Calculated properties

Q: What does TM give for ZrTaNb2 (space group Fm-3m)?
A: The unit cell volume (16 atoms) is 301.1 Å³.

Q: What does DFT (PBEsol) give for tetragonal Zr4Ti7MnV4 (space group I4mm)?
A: The volume of the unit cell is 530.9 Å³, the number of formula units Z is 2 and the volume per atom is 16.59 Å³.

Task: estimate the r2SCAN+rVV10 result for tetragonal Sr4AcAsSe4 (space group I4/m).
Answer: unit cell volume (Z = 2) 621.4 Å³

Q: What does r2SCAN+rVV10 give for Ti2AuZnSb3 (space group P42/mmc)?
A: The unit cell volume is 287.8 Å³ and the number of atoms in the cell is 14.

Q: What does PBE+D3(BJ) give for CuHgI4 (space group P-4m2)?
A: The unit-cell volume is 214.4 Å³, the number of formula units Z is 1 and the volume per atom is 35.74 Å³.

Q: What does DFT (r2SCAN) give for tetragonal AgIn8 (space group I4/mmm)?
A: The conventional cell volume (18 atoms) is 449.4 Å³.

Task: estimate the DFT (PBEsol) result for Na2PbSiSe4 (space group I-42m).
Answer: unit cell volume 489.7 Å³ and number of formula units Z 2

Task: estimate the DFT (r2SCAN) result for NaLi3F4 (space group R-3m).
Answer: cell volume V (hexagonal axes) 214.8 Å³, number of formula units Z 3 and volume per atom 8.950 Å³

Q: What does AM05+SOC give for zinc-blende CdTe (space group F-43m)?
A: The cell volume is 278.2 Å³ and the number of formula units Z is 4.

Task: estimate the DFT (r2SCAN) result for orthorhombic Rb2CuVS4 (space group Fddd).
Answer: volume of the conventional unit cell (Z = 8) 1721 Å³ and volume per atom 26.89 Å³

Task: estimate the DFT (PBEsol) result for cubic Pt3Cd (space group Pm-3m).
Answer: volume of the conventional unit cell (Z = 1) 63.11 Å³

Q: What does DFT (r2SCAN) give for cubic Ba8Lu3HfTa4O24 (space group Pm-3m)?
A: The unit-cell volume is 583.2 Å³, the number of formula units Z is 1 and the volume per atom is 14.58 Å³.